According to DFT (PBEsol), InNa2KCl6 (R-3) has a unit-cell volume (hexagonal axes, Z = 3) of 833.4 Å³ and a volume per atom of 27.78 Å³.
At the HSE06 hybrid DFT level, Ti2CaO4 (Cmcm) shows a unit cell volume (Z = 4) of 300.5 Å³.
At the r2SCAN meta-GGA level, YCoAl (Pnma) shows a conventional cell volume of 215.3 Å³, a number of formula units Z of 4 and a volume per atom of 17.94 Å³.
At the HSE06 hybrid DFT level, NbZrSr2O6 (Fm-3m) shows a volume of the conventional unit cell of 542.6 Å³ and a number of atoms in the cell of 40.